Simulation summary

monoclinic Ti3VO5 in Cm, monoclinic
functional: DFT (r2SCAN)
remark: the magnetic order is undecided
magnetic moment per atom: 0.00 μ_B/atom

cubic V6SnSb in Pm-3, cubic
functional: DFT (r2SCAN)
plasma frequency: 2.95 eV
rms Fermi velocity ⟨v_F²⟩^(1/2): 2.38 ×10⁵ m/s
ρ·λ: 14.3 ×10⁻¹⁶ Ω m²

monoclinic Ag4Ge2Te5S in Cm, monoclinic
functional: DFT (r2SCAN)
remark: doubtful: the gap is so narrow that the bands may be inverted
hole effective mass m_h* harmonically averaged over directions: 0.664 mₑ

hexagonal MoGa2As4 in P-6m2, hexagonal
functional: DFT (LDA)
calculated band gap: 0.00 eV

orthorhombic YOF in Pbca, orthorhombic
functional: DFT (r2SCAN)
C44: 54.6 GPa
C55: 51.1 GPa
C66: 52.3 GPa

tetragonal SrAuZnSi2 in I-4m2, tetragonal
functional: HSE12s
atomic volume: 19.4 Å³/atom

hexagonal Zr2BiSb in P63/mmc, hexagonal
functional: r²SCAN+rVV10
average partial charge on zirconium by Bader partitioning: 1.42 e
average partial charge on bismuth by Bader partitioning: -1.24 e
average partial charge on antimony by Bader partitioning: -1.60 e

monoclinic In5AlGa2PAs7 in Pm, monoclinic, (100) biaxial strain, ε = -1.5%
functional: DFT (r2SCAN)
E_strained − E_unstrained: 4.936 meV per atom
mean in-plane stress (negative in compression): -2.019 GPa

HfW2(100) on BaCO3(101)
functional: r²SCAN+rVV10
shortest nearest-neighbour distance across the interface: 2.12 Å
interfacial dipole energy: 1.44 eV

rhombohedral ordered ZnTe0.25Se0.75 in R3m, rhombohedral
functional: r²SCAN and r²SCAN+rVV10
remark: signs depend on the cell's orientation
electro-optic tensor element r33: -3.06 pm/V
electro-optic tensor element r22: -2.10 pm/V
electro-optic tensor element r13: 1.38 pm/V
electro-optic tensor element r51: 1.36 pm/V

Cu3Te4 in C2/m
functional: DFT (r2SCAN)
σ_abs/V for a small spherical nanoparticle in water at λ = 400–700 nm: 32 μm²/μm³
σ_abs/V for a small spherical nanoparticle in water at λ = 700–1350 nm: 2.6 μm²/μm³

orthorhombic LaEu2PdPt2Pb3 in Amm2, orthorhombic
functional: DFT (r2SCAN)
lanthanum electric field gradient (EFG) asymmetry parameter: 0.99
unsigned quadrupole coupling constant (QCC) of La: 22.7 MHz
highest pure quadrupole resonance frequency of lanthanum: 4.35 MHz
principal component of the electric field gradient at the europium site: 4.65 ×10²¹ V/m²

kotulskite (PdTe), isolated Sn solute atom
functional: DFT (r2SCAN)
remark: it replaces Te
enthalpy of dissolution per solute atom at saturation: -0.02 eV
solute misfit volume: -2.6 Å³ per solute atom

La2Mo2Ge2C in C2/m
functional: DFT (r2SCAN)
electronic density of states at the Fermi level N(E_F): 0.28 per eV per atom

HgPo in Fm-3m, (111) surface
functional: DFT (r2SCAN)
remark: perhaps lowered by a distortion
surface energy per unit area: 0.23 J/m²

cubic Ca8PtN4 in F-43m, cubic
functional: DFT (r2SCAN)
vibrational free energy at 50 K: 43 meV per atom
vibrational free energy at 100 K: 40 meV per atom
vibrational free energy at 200 K: 25 meV per atom
vibrational free energy at 298 K: 1 meV per atom
vibrational free energy at 600 K: -114 meV per atom
vibrational free energy at 1000 K: -326 meV per atom

LaTe(100) on InGaP2(001) [zincblende (100)]
functional: r²SCAN+rVV10
shortest nearest-neighbour distance across the interface: 2.89 Å
interfacial dipole energy: -1.10 eV

Mg2PdSn2 in C2/m
functional: DFT (r2SCAN)
average partial charge on magnesium by Bader partitioning: 1.55 e
average partial charge on palladium by Bader partitioning: -1.70 e
average partial charge on tin by Bader partitioning: -0.70 e

orthorhombic DyPtSi in Pnma, orthorhombic
functional: DFT (r2SCAN)
critical temperature T_c (Coulomb pseudopotential μ* = 0.10, 4f moments excluded): 1.9 K
critical temperature T_c (Coulomb pseudopotential μ* = 0.16, 4f moments excluded): 0.62 K

stillwellite-type BaBAsO5
functional: DFT (r2SCAN)
magnetic moment per atom: 0.00 μ_B/atom

triclinic C19H16O3 in P-1, triclinic
functional: r²SCAN+rVV10
energy above the convex hull: 189 meV per atom
cohesive energy (E_coh): 5.21 eV per atom
calculated density: 1.43 g cm⁻³

non-crystalline aluminum silicon oxide (Si/(Al+Si) = 0.38)
functional: r²SCAN+rVV10
remark: a learned potential made the glass
mass density (ρ): 2.728 g cm⁻³
elastic modulus: 106.552 GPa
mean cation coordination number: 4.266
bond length (mean): 1.736 Å
energy of formation: -3.078 eV per atom

α-quartz SiO2 in P3221, trigonal, nearest-neighbor Ge_Si–Ge_Si pair
functional: DFT (r2SCAN)
remark: Ge_Si–Ge_Si(-2) has rearranged away from the named sites; some electrons of Ge_Si–Ge_Si(-2) may be the host's own; the host may rearrange around Ge_Si–Ge_Si(-2)
metastable (-/2-) charge transition level above the VBM: 6.13 eV

monoclinic Mg2Ni3O8 in C2/m, monoclinic
functional: PBEsol+DMFT
maximum dynamically screened moment of a d shell in the paramagnetic state: 0.012 μ_B
maximum instantaneous local moment of a d shell: 1.181 μ_B

LaNbO4 in I41/a, V on Nb's site
functional: hybrid DFT (HSE06)
(2+/0) charge transition level above the VBM: 0.76 eV
(2+/0) charge transition level below the CBM: 5.02 eV
acceptor ionization energy (0/-): 3.80 eV
(0/-) charge transition level below the CBM: 1.97 eV
(-/2-) charge transition level above the VBM: 4.34 eV
(-/2-) charge transition level below the CBM: 1.44 eV

orthorhombic Ta3V in Cmcm, orthorhombic
functional: DFT (r2SCAN)
atomic volume: 17.2 Å³/atom

orthorhombic BiB3O6, Bi_i
functional: r²SCAN with HSE06 band edges
(3+/+) charge transition level above the VBM: 3.12 eV
(3+/+) charge transition level below the CBM: 2.25 eV
(+/0) charge transition level above the VBM: 4.49 eV
donor ionization energy (+/0): 0.88 eV
acceptor ionization energy (0/-): 5.18 eV
(0/-) charge transition level below the CBM: 0.19 eV

monoclinic BaPd2S4 in P21/m, monoclinic
functional: r²SCAN with HSE06 band edges
p-type doping limit above the VBM: -0.06 eV
E_C − E_F at the n-type dopability limit: -0.10 eV

hexagonal WCo5 in P-62m, hexagonal, with the lattice vectors of CuCo5
functional: mBEEF
electronic DOS in a window of about ±0.2 eV centered on the Fermi energy: 0.970 states/eV per atom
spin polarization near the Fermi level: -30.67 %
largest on-site spin moment: 1.378 μ_B

AlCr2VO6 in R3
functional: r²SCAN+U
root-mean-square displacement of aluminum along the c axis at 298 K: 0.058 Å
root-mean-square displacement of aluminum perpendicular to the c axis at 298 K: 0.056 Å
root-mean-square displacement of chromium along the c axis at 298 K: 0.052 Å
root-mean-square displacement of chromium perpendicular to the c axis at 298 K: 0.051 Å
root-mean-square displacement of vanadium along the c axis at 298 K: 0.055 Å
root-mean-square displacement of vanadium perpendicular to the c axis at 298 K: 0.053 Å

Zr0.5Ti0.5 in P63/mmc, hexagonal, configurationally random alloy
functional: DFT (r2SCAN)
ΔH_mix: 53.3 meV per atom
alloy interaction parameter: 0.213 eV per shared site
calculated density: 5.66 g cm⁻³
relative volume of mixing ΔV_mix/V_Vegard: 0.7 %

orthorhombic BaTeS3 in Pna21, orthorhombic
functional: r²SCAN+rVV10 and r²SCAN
largest longitudinal piezoelectric stress constant: 0.29 C/m²
max. longitudinal piezo coefficient d: 6.7 pC/N
max. shear d coefficient: 15.2 pC/N
absolute value of the hydrostatic piezoelectric charge coefficient: 3.9 pC/N
largest longitudinal piezoelectric voltage constant: 59.0 mV m/N
maximum thickness-mode electromechanical coupling coefficient k_t²: 1.5 %